First-principles data

- Ti2AlN(0001)/LaInO3(110): r2SCAN+rVV10 (remark: this method failed a lab check: work of separation) W_sep 3.68 J/m^2
- WZnF6 [R-3, rhombohedral]: r2SCAN+U V_zz(Zn) -0.69 ×10²¹ V/m², Zn-site field-gradient asymmetry parameter 0.00, Zn NQCC (absolute value) 2.04 MHz, highest NQR transition frequency for Zn 0.611 MHz, V_zz(W) 32.4 ×10²¹ V/m², W-site field-gradient asymmetry parameter 0.00
- RhRuSr2Ge2 [P-4m2, tetragonal]: r2SCAN imaginary part of the interband dielectric function at 3 eV 9.5, imaginary part of the interband dielectric function at 5 eV 5.8
- (11-20)-oriented Bi2SnHg surface [R-3m, rhombohedral], 4.4 Å film: PBEsol (remark: doubtful) electron work function 4.52 eV
- Mg3Ag3Zn2 [Immm]: r2SCAN C_abs/V of a small sphere in water (400–700 nm) 11 μm²/μm³, C_abs/V of a small sphere in water (700–1350 nm) 3.1 μm²/μm³
- Zn2TeSe [Cm, monoclinic]: Stillinger-Weber (force field) speed of sound (shear waves, polycrystal) 1.527 km/s, Debye temperature derived from elastic moduli 160.4 K
- Ba9Ge4O [I4/m, tetragonal], free holes: r2SCAN + SOC (remark: The undoped crystal's own electrons and holes change the coefficient by 10 μV/K or more up to 10¹⁸ per cm³ at 300 K, up to 10²⁰ at 600 K and up to 10²⁰ at 900 K, and the second set's often at heavier doping and lower temperature too. Those values, of which some even have their sign reversed, hang on the gap, and on giving electrons and holes the same relaxation time. r2SCAN usually makes a gap too narrow. HSE06 gives these bands a gap of 0.39 eV) maximum S²σ/τ at 600 K 21 ×10¹⁰ W/(m K² s)
- PbSnBeMgP4 [I-4, tetragonal]: r2SCAN enthalpy of formation -0.23 eV/atom